PET-MAD-S 1.6 (machine-learned potential) predicts that the Zr-Au-Ag compound Zr2Au4Ag3 in C2/m has a unit-cell volume of 328.9 Å³, a number of atoms in the cell of 18 and a volume per atom of 18.27 Å³.